Task: estimate the GGA-PBEsol result for Ru6TaTi5 [Cmmm] ((100) biaxial strain, ε = -1%).
Answer: average volume per atom 14.2 Å³/atom

Q: What does PET-MAD-S 1.6 (machine-learned potential) give for ilmenite CdSnO3 [R-3] (+2.4% uniaxial strain along [1-100])?
A: The average volume per atom is 13.1 Å³/atom.

Q: What does GGA-PBEsol give for Sn3Zn3Se4Te2 [P3m1]?
A: The average volume per atom is 30.6 Å³/atom.

Task: estimate the r²SCAN result for PtPd4W [P2/m].
Answer: average volume per atom 15.0 Å³/atom